{"compound": "Ca3MgNp2N6", "space_group": "C2/m", "method": "DFT-HSE06", "calculated band gap [eV]": 1.70}
{"compound": "CaGeO3", "space_group": "Pbca", "method": "HSE06 with spin-orbit coupling", "calculated band gap [eV]": 5.10}